Computed values

Formula  Space group  Theory  Result
Bi2Hf3Rb2S10  P4_2/m  r2SCAN+rVV10  volume of the unit cell 1016 Å³; number of atoms in the cell 34
Ge2N4Si  Pm  DFT-LDA  unit-cell volume (Z = 2) 160.8 Å³
Mg2Sc3Zr  P4/mmm  vdW-DF-C09  conventional cell volume 137.3 Å³; number of atoms in the cell 6; volume per atom 22.88 Å³
CN3Nb2Ti2  I4/mmm  DFT (PBEsol)  conventional cell volume (Z = 2) 161.5 Å³
Br3SnTl  R3c  HSE06 hybrid DFT  unit-cell volume (hexagonal axes) 1229 Å³; number of atoms in the cell 30
MgGeO3  Cm  MACE-MPA-0 (machine-learned potential)  cell volume 225.1 Å³; number of formula units Z 4
MgZr2N3  Cmmm  r2SCAN meta-GGA  conventional cell volume 277.4 Å³; number of formula units Z 4
Cl8CsOsTl2  P2/m  r2SCAN+rVV10  cell volume V 357.8 Å³; number of atoms in the cell 12; volume per atom 29.82 Å³
S2SeY2  Immm  BEEF-vdW  unit cell volume 280.4 Å³; number of formula units Z 2
NbO2Br  P21/m  r2SCAN+D4  unit-cell volume 140.4 Å³; number of formula units Z 2; volume per atom 17.55 Å³
cubic OSZr  -  DFT (PBE)  unit cell volume 189.6 Å³; number of atoms in the cell 12
NbO6Sr2Ti  P4/mmm  DFT-LDA  unit cell volume (Z = 1) 121.4 Å³; volume per atom 12.14 Å³
hexagonal Li3P  P63/mmc  DFT-LDA  cell volume 111.5 Å³; number of atoms in the cell 8
Hf2MoN3  Immm  PET-MAD-S 1.6 (machine-learned potential)  volume of the unit cell (12 atoms) 133.5 Å³; volume per atom 11.13 Å³
HgB2SnO6  R-3  HSEsol  conventional cell volume (hexagonal axes) 323.9 Å³; number of atoms in the cell 30
B18K5RbSi6  Cm  r2SCAN meta-GGA  volume of the unit cell (Z = 2) 783.0 Å³
NiCuSi  Pnma  r2SCAN meta-GGA  unit cell volume (Z = 4) 133.8 Å³
MnAl3  I4/mmm  r2SCAN meta-GGA  unit cell volume 114.6 Å³; number of formula units Z 2
HfSn2O4  P42/mbc  r2SCAN+rVV10  unit cell volume 473.5 Å³; number of formula units Z 4
B2LuO6Sc  R-3  TM  unit-cell volume (hexagonal axes) 321.4 Å³; number of formula units Z 3
GaMg2  P6_3/mmc  PET-OMAD-S (machine-learned potential)  conventional cell volume (Z = 2) 121.5 Å³
AsAuLa  P6_3/mmc  DFT (PBEsol)  unit cell volume 138.5 Å³; number of atoms in the cell 6; volume per atom 23.08 Å³
demicheleite-(Br) (BiBrS)  -  r2SCAN+D3(BJ)  unit cell volume 329.5 Å³; number of formula units Z 4; volume per atom 27.46 Å³
Au2LaPd3  P6/mmm  r2SCAN meta-GGA  unit-cell volume 116.8 Å³; number of atoms in the cell 6
ilmenite-type O3SnZn  -  DFT (PBE)  unit cell volume (hexagonal axes, Z = 6) 361.4 Å³; volume per atom 12.05 Å³
CrVW  Fmm2  DFT (PBEsol)  conventional cell volume (12 atoms) 158.6 Å³
LuNbO8Zr2  I-4  DFT (PBEsol)  volume of the conventional unit cell (Z = 2) 272.1 Å³
cubic perovskite F3MnRb  -  PBE0  unit cell volume 77.05 Å³; number of atoms in the cell 5
Si6Ta2W  C222  DFT (PBE)  unit cell volume 258.4 Å³; number of formula units Z 2
KNb3O8  Cmcm  vdW-DF2  unit cell volume 766.1 Å³; number of atoms in the cell 48; volume per atom 15.96 Å³
N2SrZr  R-3m  r2SCAN meta-GGA  volume of the unit cell (hexagonal axes) 174.8 Å³; number of atoms in the cell 12
6H-SZn  -  r2SCAN meta-GGA  cell volume 234.7 Å³; number of formula units Z 6